First-principles data

Zr3NbC2N2 (01-18) surface in R-3m by r2SCAN → γ_surf 1.61 J/m²
Na2S5 in Pnma by r2SCAN → rms displacement u_rms of Na along [100] at T = 298 K 0.172 angstrom, rms displacement of Na along the b axis at 298 K 0.158 angstrom, rms displacement of Na along c at 298 K 0.169 angstrom, rms displacement u_rms of S along [100] at T = 298 K 0.153 angstrom, rms displacement of S along the b axis at 298 K 0.144 angstrom, rms displacement of S along c at 298 K 0.153 angstrom
olivine-type Mg2GeS4, Ti dopant on a Ge site (Ti_{Ge}) by r2SCAN, against HSE06's band edges → position of the defect's donor level below E_CBM 3.20 eV, acceptor energy level EA measured from the top of the valence band 3.13 eV, ionisation energy of the defect's deepest level with respect to the closer band edge 0.36 eV
C16H12FIO2S in P-1 by r2SCAN+rVV10 → energy above hull (E_hull) 249 meV per atom, E_coh per atom 5.05 eV per atom, theoretical density 1.89 g/cm3, DFT+SOC formation energy -0.125 eV per atom
RaSr3F8 in Pm-3m by r2SCAN shifted to the HSE06 gap → static refractive index n(0) 1.48, electronic dielectric constant 2.20, real part of the complex refractive index at 589 nm 1.49, Abbe number 100, direct absorption edge (α = 1 μm⁻¹) 8.54 eV, calculated absorption onset energy minus bandgap 0.45 eV
lithium orthogermanate in Cmcm, F dopant on an O site (F_{O}), 8f site at (0, 0.2, 0.51), most favorable growth conditions for the defect by r2SCAN with HSE06 band edges → formation energy (EF = Eg/2) 1.16 eV
NbW2B4 (110) surface in Immm by r2SCAN → work function φ 4.46 eV
La2AgAl7 in P-4m2 by r2SCAN → D(EF) 0.27 per eV per atom